Calculations on PdAgAu intermetallic [I4mm, #107] with DFT-r2SCAN yield a permittivity at 633 nm (ε1) of -7.9 and a permittivity at 633 nm (ε2) of 16.
Calculations on CaMgZn intermetallic [Cmcm, #63] with DFT-r2SCAN yield a permittivity at 633 nm (ε1) of -16 and a permittivity at 633 nm (ε2) of 12.
Calculations on La2Pt4ZnGe3 [P-4m2] with DFT-r2SCAN yield a permittivity at 633 nm (ε1) of -0.52 and a permittivity at 633 nm (ε2) of 13.
With DFT-r2SCAN, we obtain for La₄Pt₂O (lanthanum platinum oxide) [I4/mmm, #139] a permittivity at 633 nm (ε1) of 0.81 and a permittivity at 633 nm (ε2) of 15.